triclinic C16H8S4Se4 (P-1, No. 2) | r2SCAN+rVV10 | shear modulus μ 6.1 GPa | E-modulus 15.6 GPa | Poisson's ratio 0.28 | density 2.29 g/cm3 | B 10.2 GPa | universal elastic anisotropy index 2.5
tetragonal ScPt5Ga intermetallic (P4/mmm, No. 123) | r²SCAN | shear modulus μ 82.0 GPa | E-modulus 216 GPa | Poisson's ratio 0.32 | density 16 g/cm3 | B 198 GPa | universal elastic anisotropy index 0.37